Computed values

## barite (BaSO$_4$)
r2SCANh results
E$_{form}$: -2.48 eV atom⁻¹
lab value: formation enthalpy -1473.2 kJ/mol (baryte)

## TiAsTe (space group Immm, orthorhombic)
r²SCAN results
E$_{form}$: -0.76 eV atom⁻¹

## CaMg5Zn2 (space group Immm)
r²SCAN results
E$_{form}$: -0.11 eV atom⁻¹

## CaY2Cu6 (space group P6/mmm)
r²SCAN results
E$_{form}$: -0.17 eV atom⁻¹

## Ga$_2$PdRhLa (space group P4/nmm, tetragonal)
r²SCAN results
E$_{form}$: -0.90 eV atom⁻¹

## GaMoTi$_2$ (space group Fm$\bar{3}$m, cubic)
PET-OMAD-S (machine-learned potential) results
E$_{form}$: -0.33 eV atom⁻¹

## Zr$_3$S$_2$Se$_2$Te$_2$ (space group P$\bar{3}$m1, trigonal), P$\bar{3}$m1-type order, 17% pairs of dissimilar atoms
r2SCAN+D3(BJ) results
E$_{form}$: -1.49 eV atom⁻¹

## BiK$_2$Rb (space group P$\bar{6}$m2, hexagonal)
r2SCAN+rVV10 results
E$_{form}$: -0.50 eV atom⁻¹